## Ag (110)/1L BiOCl junction
r²SCAN+rVV10 results
unrelaxed work of adhesion: 0.434 J m⁻²
vertical separation d_z at the interface: 2.55 Å
contact work function: 4.14 eV

## Sn (101)/1L Sb2Te3 junction
r²SCAN+rVV10 results
unrelaxed work of adhesion: 0.435 J m⁻²
vertical separation d_z at the interface: 2.87 Å
contact work function: 4.38 eV
ΔE_vac on adding the sheet: 0.0140 eV

## TiN (110)/1L WSi2N4 junction
r²SCAN+rVV10 results
unrelaxed work of adhesion: 0.671 J m⁻²
vertical separation d_z at the interface: 2.684 Å
contact work function: 3.075 eV
ΔE_vac on adding the sheet: -0.164 eV

## Mo (111)/1L MoTe2 junction
r²SCAN+rVV10 results
unrelaxed work of adhesion: 1.63 J m⁻²
vertical separation d_z at the interface: 2.13 Å
contact work function: 4.05 eV
ΔE_vac on adding the sheet: 0.187 eV

## RuO2 (110)/1L SnS junction
r²SCAN+rVV10 results
remark: the sheet didn't stay whole
unrelaxed work of adhesion: 1.729 J m⁻²
vertical separation d_z at the interface: 1.596 Å
contact work function: 5.483 eV
ΔE_vac on adding the sheet: -1.196 eV

## monolayer SnS on NiTe2
r²SCAN+rVV10 results
unrelaxed work of adhesion: 0.407 J m⁻²
vertical separation d_z at the interface: 3.165 Å
contact work function: 4.663 eV
ΔE_vac on adding the sheet: -0.344 eV

## Bi (0001)/1L α-In2Se3 (tetrahedral In down) junction
r²SCAN+rVV10 results
unrelaxed work of adhesion: 0.247 J m⁻²
vertical separation d_z at the interface: 3.374 Å
contact work function: 4.173 eV
ΔE_vac on adding the sheet: 1.517 eV

## TaSe2/1L PtS2 junction
r²SCAN+rVV10 results
unrelaxed work of adhesion: 0.315 J m⁻²
vertical separation d_z at the interface: 3.123 Å
contact work function: 5.619 eV
ΔE_vac on adding the sheet: -0.008 eV

## W (110)/1L WSSe (S side down) junction
r²SCAN+rVV10 results
unrelaxed work of adhesion: 1.611 J m⁻²
vertical separation d_z at the interface: 2.386 Å
contact work function: 5.023 eV
ΔE_vac on adding the sheet: -1.082 eV

## monolayer Sb2Te3 on TiSe2
r²SCAN+rVV10 results
unrelaxed work of adhesion: 0.273 J m⁻²
vertical separation d_z at the interface: 3.40 Å
contact work function: 5.52 eV
ΔE_vac on adding the sheet: -0.547 eV

## Zn (0001)/1L GaTe junction
r²SCAN+rVV10 results
unrelaxed work of adhesion: 0.332 J m⁻²
vertical separation d_z at the interface: 3.441 Å
contact work function: 4.398 eV
ΔE_vac on adding the sheet: -0.203 eV

## TiS2/1L ZrNCl junction
r²SCAN+rVV10 results
unrelaxed work of adhesion: 0.224 J m⁻²
vertical separation d_z at the interface: 3.30 Å
contact work function: 6.05 eV
ΔE_vac on adding the sheet: -0.123 eV

## monolayer WS2 on Sc(0001)
r²SCAN+rVV10 results
unrelaxed work of adhesion: 1.988 J m⁻²
vertical separation d_z at the interface: 2.166 Å
contact work function: 3.704 eV
ΔE_vac on adding the sheet: 0.789 eV

## In (001)/1L α-In2Se3 (tetrahedral In down) junction
r²SCAN+rVV10 results
unrelaxed work of adhesion: 0.303 J m⁻²
vertical separation d_z at the interface: 3.34 Å
contact work function: 4.00 eV
ΔE_vac on adding the sheet: 1.47 eV

## Ir (110)/1L α-In2Se3 (tetrahedral In down) junction
r²SCAN+rVV10 results
remark: the sheet didn't stay whole
unrelaxed work of adhesion: 2.50 J m⁻²
vertical separation d_z at the interface: 2.03 Å
contact work function: 4.95 eV

## RhTe2/1L Bi2Se3 junction
r²SCAN+rVV10 results
unrelaxed work of adhesion: 0.319 J m⁻²
vertical separation d_z at the interface: 3.15 Å
contact work function: 5.19 eV